Computed values

We ran Meep, on r²SCAN+U with the gap of HSE06 on Cu4Co3RhO8 (space group R-3m) (gap: HSE06, wavelength: 238, period: 96, width: 29, height: 144) and found that its wire-grid extinction ratio at 238 nm is 45.2 dB and its wire-grid transmittance at 238 nm is 36 %.